monoclinic BaPt4As6 (C2/c, #15), n-type carriers | HSE06 + SOC | Seebeck coefficient at 300 K (doping 1e+18 per cm³): -402 μV/K | Seebeck coefficient at 300 K (doping 1e+19 per cm³): -213 μV/K | Seebeck coefficient at 300 K (doping 1e+20 per cm³): -70 μV/K | Seebeck coefficient at 300 K (doping 1e+21 per cm³): -24 μV/K
orthorhombic BaMgTe2 (Pnma, #62), nitrogen-for-tellurium substitution (N(Te)), direct coordinates 0.13 0.25 0.75, Wyckoff symbol 4c | r2SCAN+rVV10 with HSE06 band edges | unpaired electrons (charge +1): 0.00 | unpaired electrons (charge 0): 1 | unpaired electrons (charge -1): 0.00